Computed values

Electrons in TaSbO5 (C2/c) was studied in r2SCAN with spin–orbit coupling, where its maximum power factor divided by relaxation time at 300 K equals 7.0 ×10¹⁰ W/(m K² s), its maximum power factor divided by relaxation time at 600 K equals 22 ×10¹⁰ W/(m K² s) and its maximum power factor divided by relaxation time at 900 K equals 37 ×10¹⁰ W/(m K² s).
Within r2SCAN with spin–orbit coupling, Rb2CdZn2Se4 (C2/m) is found to have a valence-band spin splitting of 0.00 meV, a valence-band spin-splitting coefficient α of 0.00 eV Å, a conduction-band spin splitting of 0.00 meV and a spin-splitting coefficient α_CB of 0.00 eV Å.
Within DFT-r2SCAN, BaIn2O4 (P2_1/m) is found to have a c_V(298 K) of 0.338 J g⁻¹ K⁻¹.
Within DFT-HSE06, C9H16N3O5P (P-1) is found to have a calculated minimum direct band gap of 4.35 eV and a calculated E_g^SOC of 4.33 eV.